Computed values

Ca4PdN2 (space group Cmcm) by r²SCAN shifted to the HSE06 gap → calculated absorption onset energy minus bandgap 0.17 eV, photon energy at which the direct absorption coefficient reaches 10 μm⁻¹ 1.04 eV, absorption coefficient at 589 nm from direct transitions 32 per μm, ideal solar cell efficiency for a 0.5 μm thick absorber with direct absorption only 22.8 %
CdFePa2O8 (space group I-4) by r²SCAN shifted to the HSE06 gap → calculated absorption onset energy minus bandgap 0.08 eV, photon energy at which the direct absorption coefficient reaches 10 μm⁻¹ 1.99 eV, absorption coefficient at 589 nm from direct transitions 6.9 per μm, ideal solar cell efficiency for a 0.5 μm thick absorber with direct absorption only 25.0 %
orthorhombic BaCu2HfS4 (space group I222, no. 23) by r²SCAN shifted to the HSE06 gap → calculated absorption onset energy minus bandgap 0.22 eV, photon energy at which the direct absorption coefficient reaches 10 μm⁻¹ 3.03 eV, absorption coefficient at 589 nm from direct transitions 0.00 per μm, ideal solar cell efficiency for a 0.5 μm thick absorber with direct absorption only 10.0 %
triclinic BaAg2GeSeS3 (space group P1, no. 1) by r²SCAN+rVV10 shifted to the HSE06 gap → calculated absorption onset energy minus bandgap 1.31 eV, photon energy at which the direct absorption coefficient reaches 10 μm⁻¹ 3.36 eV, absorption coefficient at 589 nm from direct transitions 0.21 per μm, ideal solar cell efficiency for a 0.5 μm thick absorber with direct absorption only 8.1 %